Calculated properties

- tetragonal NaGaO2 (sodium gallium oxide) (I-42d): r2SCAN, harmonic lowest optical phonon at Γ (negative if imaginary) by r2SCAN 144 cm⁻¹, highest phonon at Γ without the LO shift by r2SCAN 738 cm⁻¹, lowest phonon among the waves that double the cell (negative if imaginary) by r2SCAN 59 cm⁻¹, most imaginary phonon (negative, or 0 if there is none) by r2SCAN 0 cm⁻¹, top of the phonon spectrum by r2SCAN 756 cm⁻¹, mean phonon frequency by r2SCAN 336 cm⁻¹
- rhombohedral Pb2BrCl3 (R3m): r2SCAN+rVV10, harmonic lowest optical phonon at Γ (negative if imaginary) by r2SCAN 31 cm⁻¹, highest phonon at Γ without the LO shift by r2SCAN 176 cm⁻¹, lowest phonon among the waves that double the cell (negative if imaginary) by r2SCAN 16 cm⁻¹, most imaginary phonon (negative, or 0 if there is none) by r2SCAN 0 cm⁻¹, top of the phonon spectrum by r2SCAN 200 cm⁻¹, mean phonon frequency by r2SCAN 100 cm⁻¹
- Pa3Ir3Sb4 (I-43d), element: Sb: r2SCAN+rVV10, harmonic lowest optical phonon at Γ (negative if imaginary) by r2SCAN 70 cm⁻¹, highest phonon at Γ without the LO shift by r2SCAN 197 cm⁻¹, lowest phonon among the waves that double the cell (negative if imaginary) by r2SCAN 50 cm⁻¹, most imaginary phonon (negative, or 0 if there is none) by r2SCAN 0 cm⁻¹, top of the phonon spectrum by r2SCAN 197 cm⁻¹, mean phonon frequency by r2SCAN 121 cm⁻¹